We ran r2SCAN on Co4FeTa (No. 216) (remark: another spin order may be lower) and found that its total magnetic moment is 8.68 μB per formula unit.
We ran r2SCAN on Co8Ge (No. 139) and found that its total magnetic moment is 13.51 μB per formula unit.
We ran r2SCAN on In3Zn2PdLu3 (No. 189) and found that its total magnetic moment is 0.00 μB per formula unit.
We ran PBEsol on InAl2GaCo3 (No. 12) (remark: another spin order may be lower) and found that its total magnetic moment is 0.85 μB per formula unit.
We ran r2SCAN on RaSi2S5 (Fd-3m) and found that its total magnetic moment is 0.00 μB per formula unit.
When Pd6ZrNa (No. 123) is calculated with r2SCAN, the total magnetic moment is 0.00 μB per formula unit.
When PdCo3 (P-6m2) is calculated with PBE, the total magnetic moment is 5.36 μB per formula unit.
We ran r2SCAN+rVV10 on MoTaTe3I (No. 59) and found that its total magnetic moment is 0.00 μB per formula unit.